PBEsol+DMFT run on Y2NiAl4Ge2 (space group I4/mmm) finished: Sommerfeld constant = 8.685 mJ/(mol K²)
PBEsol+DMFT run on W2Au10Zn3Pd (space group Amm2) finished: Sommerfeld constant = 15.54 mJ/(mol K²)
PBEsol+DMFT run on YNiSb (space group P63/mmc), on the lattice of YNiAs finished: Sommerfeld constant = 3.606 mJ/(mol K²)
PBEsol+DMFT run on CoCu2Ni3, (0001) film, around 12 angstroms thick, outermost nickel swapped out for platinum finished: Sommerfeld constant = 74.52 mJ/(mol K²)
PBEsol+DMFT run on RhSn (space group P213, no. 198) finished: Sommerfeld constant = 1.176 mJ/(mol K²)
PBEsol+DMFT run on V2PdAsS4 (space group P-3m1) finished: Sommerfeld constant = 11.272 mJ/(mol K²)
PBEsol+DMFT run on CoGe2IrSi2 (space group R-3m, no. 166) finished: Sommerfeld constant = 5.202 mJ/(mol K²)
PBEsol+DMFT run on GeOV2 (space group R3m, no. 160) finished: Sommerfeld constant = 12.928 mJ/(mol K²)